Calculated properties

Q: What does r2SCAN+rVV10 give for rhombohedral ordered HgTe0.8Se0.2 (R3m, No. 160)?
A: The magnetization M is 0.0 Bohr magnetons per atom.

Task: estimate the TASK result for FeTaNbO6 (Cm) (spins parallel).
Answer: magnetization M 0.4 Bohr magnetons per atom

Task: estimate the DFT (r2SCAN) result for cubic Be4 Ru1 Zn1 (F-43m, No. 216).
Answer: magnetization M 0.0 Bohr magnetons per atom

Task: estimate the DFT (PBEsol) result for trigonal H3 Se1 Zr2 (P-3m1, No. 164).
Answer: magnetization M 0.0 Bohr magnetons per atom

Q: What does DFT (r2SCAN) give for monoclinic Ac2 Ca1 Ir1 O6 (P2_1/c, No. 14)?
A: The magnetization M is 0.1 Bohr magnetons per atom.

Task: estimate the DFT (PBEsol) result for tetragonal Bi2 Br1 O4 Tm1 (P4/mmm, No. 123).
Answer: magnetization M 0.2 Bohr magnetons per atom

Task: estimate the SCAN+rVV10 result for monoclinic Ir1 Mn2 O4 (P2/m, No. 10).
Answer: magnetization M 1.3 Bohr magnetons per atom

Q: What does DFT (PBEsol) give for hexagonal C1 In1 Ti1 Zr1 (P6_3mc, No. 186)?
A: The magnetization M is 0.0 Bohr magnetons per atom.